{"formula": "Be2ZnSe3", "sg": "Cc", "xc": "r²SCAN", "powder SHG coefficient [pm/V]": 6.87, "maximum SHG coefficient d for parallel pump and harmonic polarizations [pm/V]": 9.64, "Miller's delta [pm/V]": 0.060}
{"formula": "Li4BH10N3", "sg": "I213", "xc": "r²SCAN", "powder SHG coefficient [pm/V]": 0.02, "maximum SHG coefficient d for parallel pump and harmonic polarizations [pm/V]": 0.03, "n": 1.593, "Miller's delta [pm/V]": 0.006}
{"formula": "Mg3TeO6", "sg": "R3", "xc": "r²SCAN", "powder SHG coefficient [pm/V]": 1.22, "maximum SHG coefficient d for parallel pump and harmonic polarizations [pm/V]": 1.52, "Miller's delta [pm/V]": 0.110}
{"formula": "ScMgAg2F7", "sg": "Imm2", "xc": "r²SCAN", "powder SHG coefficient [pm/V]": 0.16, "maximum SHG coefficient d for parallel pump and harmonic polarizations [pm/V]": 0.23, "Miller's delta [pm/V]": 0.049}
{"formula": "Zr4O5N2", "sg": "I4cm", "xc": "r²SCAN", "powder SHG coefficient [pm/V]": 2.11, "maximum SHG coefficient d for parallel pump and harmonic polarizations [pm/V]": 2.63, "Miller's delta [pm/V]": 0.017}
{"formula": "zincblende MgSe", "xc": "r²SCAN", "powder SHG coefficient [pm/V]": 2.91, "maximum SHG coefficient d for parallel pump and harmonic polarizations [pm/V]": 3.98, "n": 2.059, "Miller's delta [pm/V]": 0.085, "experiment": "MgSe (phase not stated): refractive index 2.44 (at 589 nm)"}
{"formula": "BaB2S4", "sg": "Cc", "xc": "r²SCAN", "powder SHG coefficient [pm/V]": 7.03, "maximum SHG coefficient d for parallel pump and harmonic polarizations [pm/V]": 11.8, "Miller's delta [pm/V]": 0.159}
{"formula": "CdMg4S5", "sg": "I-4m2", "xc": "r²SCAN", "powder SHG coefficient [pm/V]": 2.76, "maximum SHG coefficient d for parallel pump and harmonic polarizations [pm/V]": 3.78, "Miller's delta [pm/V]": 0.097}
{"formula": "AlCuGeS4", "sg": "I-4", "xc": "r²SCAN", "powder SHG coefficient [pm/V]": 14.0, "maximum SHG coefficient d for parallel pump and harmonic polarizations [pm/V]": 19.1, "Miller's delta [pm/V]": 0.083}
{"formula": "Cd3SeS2", "sg": "Fdd2", "xc": "r²SCAN", "powder SHG coefficient [pm/V]": 16.5, "maximum SHG coefficient d for parallel pump and harmonic polarizations [pm/V]": 22.6, "Miller's delta [pm/V]": 0.147}
{"formula": "Ba2MgSi2O7", "sg": "P-421m", "xc": "r²SCAN", "powder SHG coefficient [pm/V]": 0.13, "maximum SHG coefficient d for parallel pump and harmonic polarizations [pm/V]": 0.18, "Miller's delta [pm/V]": 0.022}
{"formula": "Al4CaO7", "sg": "Pmn21", "xc": "r²SCAN", "powder SHG coefficient [pm/V]": 0.48, "maximum SHG coefficient d for parallel pump and harmonic polarizations [pm/V]": 1.17, "Miller's delta [pm/V]": 0.112}
{"formula": "RbAlSiO4", "sg": "Pna21", "xc": "r²SCAN", "powder SHG coefficient [pm/V]": 0.28, "maximum SHG coefficient d for parallel pump and harmonic polarizations [pm/V]": 0.46, "Miller's delta [pm/V]": 0.106}
{"formula": "CdC7H2O6·3H2O", "sg": "P1", "xc": "r²SCAN", "powder SHG coefficient [pm/V]": 1.57, "maximum SHG coefficient d for parallel pump and harmonic polarizations [pm/V]": 3.50, "Miller's delta [pm/V]": 0.265}
{"formula": "ScLiAs2O7", "sg": "C2", "xc": "r²SCAN", "powder SHG coefficient [pm/V]": 0.95, "maximum SHG coefficient d for parallel pump and harmonic polarizations [pm/V]": 1.60, "Miller's delta [pm/V]": 0.088}
{"formula": "ZnSr2TeS5", "sg": "Cmc21", "xc": "r²SCAN", "powder SHG coefficient [pm/V]": 44.4, "maximum SHG coefficient d for parallel pump and harmonic polarizations [pm/V]": 76.7, "Miller's delta [pm/V]": 0.131}